Calculated properties

When TiIr4Al5 (P4/mmm) is calculated with MACE-MPA-0 (machine-learned potential), the bulk modulus is 210 GPa.
When Sr2RhIrGa4 (Amm2, orthorhombic) is calculated with DFT-r2SCAN, the interband ε2 (3 eV) is 7.1 and the interband ε2 (5 eV) is 5.2.
We ran r²SCAN+U+rVV10 on Co(AsF3)2(AsF6)2 (P21/c, monoclinic) and found that its field gradient Vzz (Co) is 9.03 ×10²¹ V/m², its field gradient's asymmetry (Co) is 0.11, its quadrupole coupling size (Co) is 91.7 MHz and its highest NQR line (Co) is 19.6 MHz.
When BiCuS (Pnma, orthorhombic) is calculated with DFT-HSE06, the theoretical least direct gap is 0.36 eV and the theoretical band gap with spin-orbit coupling is 0.00 eV.
We ran r²SCAN+rVV10 on Sr2NAt (R-3m, rhombohedral) and found that its electron mass (in the ab plane) is 0.26 m_e and its electron mass (along c) is 0.18 m_e.
We ran DFT-PBEsol on In2Ga2AlP5 (R3m) and found that its lowest optical phonon at the zone centre (negative if imaginary) is 42.42 cm⁻¹.
When ZrGaSn2 (I4/mmm, tetragonal) is calculated with OFR2 (remark: doubtful: it includes the strain energy of another functional's geometry), the formation energy is -0.22 eV/atom.
When the antimony vacancy (V_Sb) in Ga4GeSb2Te (I-42m, tetragonal) (at the allowed chemical potentials that minimize its formation energy) is calculated with r²SCAN+rVV10 with HSE06 band edges (remark: further charges may be stable), the formation energy with Fermi level at valence band top (charge -3) is 4.27 eV.